Computed values

* Cd2HgZnS4 in Pm, +3% biaxial strain in the (001) plane: r²SCAN longest center-to-vertex distance in the Hg coordination polyhedron 2.586 Å, strain component in the direction normal to (001) -3.164 %